Computed values

When RbAlSi in P-6m2 is calculated with r2SCAN (remark: without LO-TO splitting), the ω_max(Γ) is 440 cm-1.
We ran r2SCAN+rVV10 on 4H-niobium(IV) selenide in P-6m2, No. 187 and found that its exfoliation energy normalised by in-plane area is 22.5 meV/Å².
When MgCd3Hg2Te6 in P3m1, No. 156 (+1.2% uniaxial strain along [1-100]) is calculated with MACE-MPA-0 (machine-learned potential), the lowest ω_opt(Γ) (< 0 if imaginary) is 16.61 cm-1.
When a random alloy of Ga0.933Mn0.067Sb in F-43m is calculated with r2SCAN+rVV10, the ΔH_mix is 2.9 meV/atom, the solid-solution interaction parameter W is 0.092 eV per shared site, the total spin moment per atom is 0.14 Bohr magnetons per atom, the volumetric mass density is 5.55 g/cm³ and the unit-cell volume increase over the Vegard value is 0.1 %.